| Compound | Space group | Theory | Result |
|---|---|---|---|
| CrB-type YSi | Cmcm | PET-MAD (a learned potential that was trained on r²SCAN), at its own relaxed structure and not DFT's | conventional cell volume (8 atoms) 173.9 Å³ |
| Tl₂HgS₂ | Pbam | r²SCAN+rVV10 | conventional cell volume 273.6 Å³; number of formula units Z 2 |
| InGa₃As₂N₂ | Pm | HSE06 | conventional cell volume (8 atoms) 139.8 Å³ |
| Nb2VN3 | P-6m2 | r²SCAN | conventional cell volume (18 atoms) 183.8 Å³ |
| Ga₄B₉N₉Se₄ | P3m1 | r²SCAN+rVV10 | conventional cell volume 727.0 Å³; number of formula units Z 2 |
| KCuCdS₂ | P2/c | r²SCAN+rVV10 | conventional cell volume 241.2 Å³; number of formula units Z 2 |
| A15 V₃Pd | - | optPBE-vdW | conventional cell volume 111.8 Å³; number of formula units Z 2 |
| Rh₂O₃ | R3̄c | r²SCAN | conventional cell volume (hexagonal axes) 317.4 Å³; number of formula units Z 6; volume per atom 10.58 Å³ |
| MgCdSSe | Pmc2₁ | r²SCAN | conventional cell volume 205.7 Å³; number of atoms in the cell 8 |
| In5P3Sb2 | I-4m2 | SCAN | conventional cell volume (20 atoms) 578.9 Å³ |
| elpasolite Cs₂LiLaCl₆ | - | r²SCAN+rVV10 | conventional cell volume (40 atoms) 1197 Å³ |
| vacancy-ordered double perovskite Cs₂HfI₆ | - | GGA-PBEsol | conventional cell volume (36 atoms) 1530 Å³ |
| cubic BaZrO₃ | Pm3̄m | PET-OMATPES (a learned potential that was trained on r²SCAN), at its own relaxed structure and not DFT's | conventional cell volume (Z = 1) 74.30 Å³ |
| WMoPt2 | P4/mmm | LDA | conventional cell volume 58.74 Å³; number of atoms in the cell 4 |
| Fe₅Si₂B | I4/mcm | GGA-PBEsol | conventional cell volume (32 atoms) 320.6 Å³ |
| CoBe4Si | F-43m | GGA-PBEsol | conventional cell volume 200.4 Å³; number of formula units Z 4; volume per atom 8.350 Å³ |
| AgPbZnCl₅ | C2/c | r²SCAN+rVV10 | conventional cell volume (32 atoms) 883.8 Å³ |
| NbW₂RuN₄ | P3m1 | GGA-PBEsol | conventional cell volume (Z = 1) 81.06 Å³; volume per atom 10.13 Å³ |
| rock-salt PbTe | Fm-3m | LDA | conventional cell volume 256.3 Å³; number of formula units Z 4 |
| LuNi | Pnma | MACE-MPA-0 (machine-learned potential) | conventional cell volume 150.4 Å³; number of atoms in the cell 8 |
| NiAg₂Cu₃ | P2/m | BLYP | conventional cell volume (Z = 1) 86.72 Å³ |
| C₁₆H₁₂O₃ | P2₁ | r²SCAN+rVV10 | conventional cell volume (Z = 2) 568.5 Å³; volume per atom 9.170 Å³ |
| In5P2As3 | I-4m2 | MACE-MPA-0 (machine-learned potential) | conventional cell volume (20 atoms) 568.1 Å³ |
| tetragonal LaOCl | - | r²SCAN | conventional cell volume (Z = 2) 117.9 Å³ |
| Ge₂SbScSe₅ | P3m1 | vdW-DF-C09 | conventional cell volume (Z = 1) 216.7 Å³ |
| γ-CuBr | F4̄3m | PET-OMAD-S (machine-learned potential) | conventional cell volume 174.4 Å³; number of atoms in the cell 8 |
| Sb2As3Se9 | P21/c | r²SCAN+rVV10 | conventional cell volume 1636 Å³; number of atoms in the cell 56 |
| La₃AlO₆ | Cmc2₁ | r²SCAN | conventional cell volume (Z = 4) 622.0 Å³ |
| Ir₂Si | Fm3̄m | r²SCAN | conventional cell volume 177.5 Å³; number of atoms in the cell 12 |
| Rb₅LiNiSi₂O₈ | C2/c | r²SCAN+U | conventional cell volume (68 atoms) 1191 Å³ |
| TlI | I4̄3m | r²SCAN | conventional cell volume 1314 Å³; number of atoms in the cell 16; volume per atom 82.11 Å³ |
| δ-TiCu | - | LDA | conventional cell volume (2 atoms) 26.27 Å³ |